Calculated properties

Crystal; Space group; Case; Method; Remark; Result
MnFe4N5; I-4; double counting: following, bands: r2scan, kelvin: 600; r2SCAN+DMFT at 600 K, paramagnetic; -; DMFT gap in the paramagnetic phase 0.0 eV
LaGaBi2; P4/mmm; -; r2SCAN+rVV10; -; "zz component of the La electric-field-gradient tensor in its principal axis system -2.25 ×10²¹ V/m²; asymmetry parameter η of the La EFG tensor 0.00; magnitude of CQ(La) 11.2 MHz; highest-frequency La NQR line 2.40 MHz; zz component of the Ga electric-field-gradient tensor in its principal axis system 5.60 ×10²¹ V/m²; asymmetry parameter η of the Ga EFG tensor 0.00"
MgRuSbO6; P42nm; 121Sb Mössbauer spectroscopy; DFT (r2SCAN); -; "Sb isomer shift relative to InSb 7.90 mm/s; nuclear quadrupole coupling constant of antimony 1.87 mm/s; zz component of the Sb electric-field-gradient tensor in its principal axis system -4.27 ×10²¹ V/m²; asymmetry parameter η of the Sb EFG tensor 0.49"
Rb2K2TiSiF12; R-3m; -; hybrid DFT (HSE06); -; calculated energy band gap 7.11 eV
Ti2MoSn(100) surface; P4/mmm; terminated by a half layer of MoSn over 2 Ti; DFT (r2SCAN); -; "out-of-plane displacement of outer molybdenum atoms (positive away from the slab centre) -0.30 Å; out-of-plane displacement of outer tin atoms (positive away from the slab centre) -0.01 Å"
Y6P3As2Bi; C2/m; with the lattice vectors of La6P3As2Bi; DFT (r2SCAN); -; "mean nearest-neighbour distance 2.991 Å; mean distance between the yttrium site and the 6 closest atoms 3.105 Å"
MnFe3Co; I4mm; -; MEAM (force field); -; "Voigt–Reuss–Hill shear modulus 79.41 GPa; polycrystalline Young's modulus (Hill) 207.3 GPa; elastic stiffness c11 226.1 GPa; elastic stiffness c12 153.4 GPa; elastic stiffness c13 148.6 GPa; elastic stiffness c33 241.4 GPa"
Ga2S2Te; Cc; +1.5% [100] uniaxial strain; DFT (LDA); -; calculated energy band gap 1.54 eV
boron carbide; Cm; calculated at 300 K; DFT (r2SCAN); -; "50% quantile of the κL-weighted phonon frequency distribution 176 cm^-1; 90% quantile of the κL-weighted phonon frequency distribution 306 cm^-1"
ZrPt5As; P4/mmm; -; DFT (r2SCAN); -; "absorptive part of the interband relative permittivity at 3 eV 19; absorptive part of the interband relative permittivity at 5 eV 11"
Au(111) on a Te2O5(001) substrate; -; -; r2SCAN+rVV10; this method failed a lab check: work of separation; work of separation W_sep 0.521 J m-2
LaMn4Ga8; I4/mmm; -; DFT (r2SCAN); -; "lanthanum 5d occupation number per atom 2.4; barycentre of the filled part of the La 5d band referenced to the Fermi energy -2.76 eV; lanthanum 4f occupation number per atom 0.2; barycentre of the filled part of the La 4f band referenced to the Fermi energy -1.69 eV; manganese 3d occupation number per atom 5.7; barycentre of the filled part of the Mn 3d band referenced to the Fermi energy -2.78 eV"